Calculated properties

tetragonal perovskite PbVO3 by r²SCAN+U and HSE06 => largest longitudinal e 1.74 C/m², largest longitudinal d 38.9 pC/N, largest shear d 28.8 pC/N, size of hydrostatic d 35.6 pC/N, largest longitudinal g 248 mV m/N, largest thickness coupling k2 38.3 %
CaNb3O8 (space group Cm) by PBEsol+U => largest longitudinal e 1.42 C/m², size of hydrostatic d 5.5 pC/N, largest longitudinal g 74.1 mV m/N, largest thickness coupling k2 3.5 %, largest clamped film e31f 3.33 C/m²